Simulation summary

formula, space group, case, method, remark, result, observed
La₂Pt₃InSi₄, #115, -, r2SCAN, -, energy above hull 20 meV/atom; cohesive energy 5.63 eV/atom; states at Fermi level 0.31 per eV per atom; unenhanced Sommerfeld coefficient 7.2 mJ/(mol K²); density 9.50 g/cm³; formation energy with spin-orbit coupling -1.022 eV/atom, -
FeRh4, C2/m, -, r2SCAN, -, energy above hull 42 meV/atom; cohesive energy 5.34 eV/atom; states at Fermi level 1.01 per eV per atom; unenhanced Sommerfeld coefficient 11.85 mJ/(mol K²); density 11.48 g/cm³, -
Heusler Ni₂TiIn, -, -, r2SCAN, -, isochoric heat capacity (50 K) 28.8 J/(mol K); isochoric heat capacity (100 K) 64.4 J/(mol K); isochoric heat capacity (200 K) 88.4 J/(mol K); isochoric heat capacity (298 K) 94.4 J/(mol K); isochoric heat capacity (600 K) 98.4 J/(mol K); isochoric heat capacity (1000 K) 99.2 J/(mol K), -
Y2Ni4IrGe3, P-4m2, -, r2SCAN, -, energy above hull 79 meV/atom; cohesive energy 5.17 eV/atom; states at Fermi level 0.80 per eV per atom; unenhanced Sommerfeld coefficient 18.7 mJ/(mol K²); density 8.67 g/cm³; formation energy with spin-orbit coupling -0.612 eV/atom, -
Nb₂C, #164, -, PBEsol+DMFT, -, electronic heat capacity coefficient γ 2.892 mJ/(mol K²), Nb2C (orthorhombic): Sommerfeld coefficient = 0.84 mJ/(mol K²) (low-temperature specific heat)
Sr₅Te₄Se, #139, -, r²SCAN+rVV10, -, vibrational entropy (50 K) 73 J/(mol K); vibrational entropy (100 K) 194 J/(mol K); vibrational entropy (200 K) 350 J/(mol K); vibrational entropy (298 K) 446 J/(mol K); vibrational entropy (600 K) 619 J/(mol K); vibrational entropy (1000 K) 746 J/(mol K), -
Sc₃ZrAl₂, #123, -, r2SCAN, -, energy above hull 64 meV/atom; cohesive energy 4.48 eV/atom; states at Fermi level 0.66 per eV per atom; unenhanced Sommerfeld coefficient 9.24 mJ/(mol K²); density 3.72 g/cm³, -
La₂Fe₂O₃S₂, #139, -, r2SCAN, -, vibrational entropy (50 K) 21.6 J/(mol K); vibrational entropy (100 K) 75.6 J/(mol K); vibrational entropy (200 K) 175.5 J/(mol K); vibrational entropy (298 K) 250.2 J/(mol K); vibrational entropy (600 K) 396.0 J/(mol K); vibrational entropy (1000 K) 508.5 J/(mol K), -
V₆Mo₅As, #71, -, r2SCAN, -, energy above hull 90 meV/atom; cohesive energy 5.10 eV/atom; states at Fermi level 0.59 per eV per atom; unenhanced Sommerfeld coefficient 16.8 mJ/(mol K²); density 8.37 g/cm³, -
Sc₂Pd₂Ga₃, #12, -, r2SCAN, -, energy above hull 60 meV/atom; cohesive energy 4.31 eV/atom; states at Fermi level 0.57 per eV per atom; unenhanced Sommerfeld coefficient 9.38 mJ/(mol K²); density 7.08 g/cm³, -
Ge₃₁Te₆₉ glass, -, -, r²SCAN+rVV10, a learned potential made the glass, vibrational entropy at 300 K 5.69 k_B per atom; zero-point energy 20.2 meV/atom, -
RuWCo₂, #25, (1+1) SL, PBEsol+DMFT, -, electronic heat capacity coefficient γ 14.232 mJ/(mol K²), -
Au₂InSbSe₄, #1, -, r²SCAN+rVV10, -, isochoric heat capacity (50 K) 100.8 J/(mol K); isochoric heat capacity (100 K) 152.8 J/(mol K); isochoric heat capacity (200 K) 184.8 J/(mol K); isochoric heat capacity (298 K) 192.8 J/(mol K); isochoric heat capacity (600 K) 197.6 J/(mol K); isochoric heat capacity (1000 K) 199.2 J/(mol K), -
WMnMoAl, #216, at the lattice parameters of WMnFeAl, PBEsol+DMFT, -, electronic heat capacity coefficient γ 13.480 mJ/(mol K²), -
Ta₂NbTe₂S₄, #156, -, r²SCAN+rVV10, -, energy above hull 119 meV/atom; cohesive energy 5.45 eV/atom; states at Fermi level 0.64 per eV per atom; unenhanced Sommerfeld coefficient 13.59 mJ/(mol K²); density 6.92 g/cm³; formation energy with spin-orbit coupling -0.921 eV/atom, -
Ca₅Ga₆, #65, -, r2SCAN, -, energy above hull 8 meV/atom; cohesive energy 3.04 eV/atom; states at Fermi level 0.57 per eV per atom; unenhanced Sommerfeld coefficient 14.7 mJ/(mol K²); density 3.69 g/cm³, -
Mg₂Sc₂Co, #139, at a pressure of 2 GPa, PBEsol+DMFT, -, electronic heat capacity coefficient γ 12.705 mJ/(mol K²), -
MnCuP₄, #10, -, PBEsol+DMFT, -, electronic heat capacity coefficient γ 5.622 mJ/(mol K²), -
Rh₂PtIn, #123, -, r2SCAN, -, energy above hull 43 meV/atom; cohesive energy 5.03 eV/atom; states at Fermi level 0.68 per eV per atom; unenhanced Sommerfeld coefficient 6.44 mJ/(mol K²); density 13.86 g/cm³; formation energy with spin-orbit coupling -0.279 eV/atom, -
(HfO₂)₀.₇₇(TiO₂)₀.₂₃ glass, -, -, r²SCAN+rVV10, a learned potential made the glass, vibrational entropy at 300 K 2.35 k_B per atom; zero-point energy 69.4 meV/atom, -
Ni2Cu, P-3m1, -, PBEsol+DMFT, -, electronic heat capacity coefficient γ 41.61 mJ/(mol K²), -
CdS, R3m, -, r²SCAN+rVV10, -, vibrational entropy (50 K) 13.8 J/(mol K); vibrational entropy (100 K) 30.0 J/(mol K); vibrational entropy (200 K) 55.6 J/(mol K); vibrational entropy (298 K) 73.4 J/(mol K); vibrational entropy (600 K) 106.8 J/(mol K); vibrational entropy (1000 K) 132.0 J/(mol K), "CdS (wurtzite, P63mc): standard entropy = 71 J/(mol K) (298 K)"
bulk AuIn₂, -, -, r2SCAN, -, volume change on forming from the elements 1.14 %; heat of formation -90.3 kJ/mol; energy above competing phases -57 kJ/mol; Young's modulus 62.7 GPa; bulk modulus 67 GPa; shear modulus 23 GPa, -
Bi₃GaSe₆, #11, -, "PET-MAD, harmonic, at constant volume, on a structure that the potential relaxed and DFT didn't", -, harmonic heat capacity at 298 K by a learned potential 242 J/(mol K), -
corundum-type V₂O₃, #167, -, PBEsol+DMFT, -, electronic heat capacity coefficient γ 79.30 mJ/(mol K²), -
MnP-type PtGe, #62, -, "r²SCAN, quasi-harmonic to first order, at constant pressure, with the electrons' part, if any", -, heat capacity at constant pressure at 300 K by r2SCAN 49.4 J/(mol K), -
CrRhTe, Cmcm, at 4 GPa, PBEsol+DMFT, -, electronic heat capacity coefficient γ 4.662 mJ/(mol K²), -
Zr₂VB₆, #191, -, r2SCAN, -, energy above hull 71 meV/atom; cohesive energy 6.81 eV/atom; states at Fermi level 0.22 per eV per atom; unenhanced Sommerfeld coefficient 4.59 mJ/(mol K²); density 5.74 g/cm³, -
CsIrGe, P4/nmm, -, r²SCAN+rVV10, -, energy above hull 0.0 meV/atom; cohesive energy 4.46 eV/atom; states at Fermi level 0.35 per eV per atom; unenhanced Sommerfeld coefficient 2.49 mJ/(mol K²); density 6.25 g/cm³; formation energy with spin-orbit coupling -0.298 eV/atom, -
Ba₃Ag₂In₄, #12, -, r2SCAN, -, energy above hull 88 meV/atom; cohesive energy 2.83 eV/atom; states at Fermi level 0.66 per eV per atom; unenhanced Sommerfeld coefficient 14.04 mJ/(mol K²); density 6.19 g/cm³, -
Pd₂SnSb, #57, -, r2SCAN, -, energy above hull 0.0 meV/atom; cohesive energy 3.97 eV/atom; states at Fermi level 0.40 per eV per atom; unenhanced Sommerfeld coefficient 3.72 mJ/(mol K²); density 9.26 g/cm³; formation energy with spin-orbit coupling -0.462 eV/atom, -
MnRhSn, #194, -, r2SCAN, -, energy above hull 27 meV/atom; cohesive energy 4.38 eV/atom; states at Fermi level 0.38 per eV per atom; unenhanced Sommerfeld coefficient 2.67 mJ/(mol K²); density 9.22 g/cm³; formation energy with spin-orbit coupling -0.395 eV/atom, -